First-principles data

fluorite osmium dioxide
functional: r2SCAN
conventional cell volume (Z = 4): 112.7 Å³

CoLaC (P2₁/c, no. 14)
functional: r2SCAN
conventional cell volume (12 atoms): 186.9 Å³

ordered Ba₁.₅Sr₁.₅Ag₂ (Amm2, no. 38)
functional: r2SCAN
conventional cell volume: 751.4 Å³
number of atoms in the cell: 20

LiSbTe₂ (R3̄m, no. 166)
functional: PBE
conventional cell volume (hexagonal axes, Z = 3): 345.2 Å³